Simulation summary

| Compound | Symmetry | Theory | Remark | Result |
|---|---|---|---|---|
| In4P3Sb | Amm2 | HSE06 hybrid DFT | - | unit cell volume 445.7 Å³; number of formula units Z 2 |
| IrMnTi₂ | P4/mmm | r2SCAN meta-GGA | - | unit cell volume 55.84 Å³; number of formula units Z 1 |
| CH₄N₂Se | P4̄2₁m | r²SCAN+D3(BJ) | - | unit cell volume (16 atoms) 218.4 Å³ |
| calcium metal | P6₃/mmc | r²SCAN+rVV10 | - | unit cell volume (10 atoms) 427.2 Å³ |
| Br₄Cs₂F₂Pb | I4/mmm | r2SCAN meta-GGA | - | volume of the conventional unit cell (18 atoms) 615.5 Å³ |
| AlRh₂Si | P4/mmm | r2SCAN meta-GGA | - | unit-cell volume (Z = 1) 52.35 Å³ |
| CdPb₄SeTe₄ | I4/mmm | SCAN+rVV10 | - | unit cell volume 640.8 Å³; number of formula units Z 2 |
| Ge₂Sb₂SeTe₄ | Cm | DFT (PBEsol) | - | unit-cell volume 520.1 Å³; number of formula units Z 2 |
| Cd₃SeTe₂ | P3m1 | PET-OMAD-S+D3(BJ) (machine-learned potential) | - | cell volume 372.0 Å³; number of formula units Z 2 |
| BaClN₃ | P2₁/m | HSE06 hybrid DFT | - | unit cell volume (10 atoms) 197.1 Å³ |
| beta-cobalt metal | - | DFT (PBEsol) | - | conventional cell volume 41.45 Å³; number of atoms in the cell 4 |
| AgCo₈Pd | C2/m | EAM (force field) | - | conventional cell volume (20 atoms) 245.4 Å³; volume per atom 12.27 Å³ |
| C₂Nb₇ | P2₁ | r2SCAN meta-GGA | - | unit cell volume (72 atoms) 1112 Å³ |
| manganese metal | Fm3̄m | DFT-LDA | doubtful | volume of the conventional unit cell (4 atoms) 40.38 Å³ |
| HfO₈Si₃ | C2/m | SevenNet-l3i5 (machine-learned potential) | - | cell volume V 217.8 Å³; number of formula units Z 2 |
| AuCuPt₂ | R3̄m | DFT (PBEsol) | - | conventional cell volume (hexagonal axes) 176.4 Å³; number of atoms in the cell 12 |
| K2FeNb5O15 | Cmmm | PBE+U | - | unit-cell volume 622.4 Å³; number of formula units Z 2; volume per atom 13.53 Å³ |
| potassium hexafluoroplatinate | P3̄m1 | optB88-vdW | - | unit cell volume 129.0 Å³; number of formula units Z 1 |
| CeEuAl3O7 | Cmm2 | r²SCAN+U | - | cell volume V 643.7 Å³; number of atoms in the cell 48 |
| Ti6RuRh | I4/mmm | DFT (PBEsol) | - | volume of the unit cell (Z = 2) 245.0 Å³ |
| ordered Na₀.₅Li₀.₅NbTe₂ | C2/m | r2SCAN meta-GGA | - | unit-cell volume 386.3 Å³; number of atoms in the cell 16 |
| Zr3Ge3N8 | R3 | PET-MAD-S 1.6 (machine-learned potential) | - | conventional cell volume (hexagonal axes, 42 atoms) 528.3 Å³ |
| BaO₆SrTiZr | F4̄3m | SevenNet-l3i5 (machine-learned potential) | - | unit cell volume 553.5 Å³; number of formula units Z 4; volume per atom 13.84 Å³ |
| NaAgHg2F6 | R3 | r2SCAN meta-GGA | - | cell volume (hexagonal axes) 443.7 Å³; number of formula units Z 3 |
| CdKNaTe₂ | I4̄m2 | MS2 | - | unit cell volume (Z = 2) 334.4 Å³ |
| Mg₅Sr₂Zn₁₂ | R3̄m | r2SCAN meta-GGA | - | unit cell volume (hexagonal axes) 1066 Å³; number of atoms in the cell 57 |
| GaBN2 | P-4m2 | HSE06 hybrid DFT | - | volume of the conventional unit cell (Z = 1) 33.33 Å³; volume per atom 8.332 Å³ |
| Cu2GeS3 | P31 | r2SCAN meta-GGA | - | cell volume V (Z = 3) 329.0 Å³ |
| CoGeIr | Pnma | r2SCAN meta-GGA | - | unit cell volume (12 atoms) 157.7 Å³ |
| ordered Cd₀.₂Hg₀.₈S | Imm2 | DFT (PBEsol) | - | volume of the conventional unit cell (20 atoms) 507.6 Å³ |
| yttrium mononitride | F4̄3m | r2SCAN meta-GGA | - | cell volume (Z = 4) 146.3 Å³ |
| InAlPAs | P3m1 | GFN1-xTB (tight binding) | - | unit cell volume 95.02 Å³; number of atoms in the cell 4 |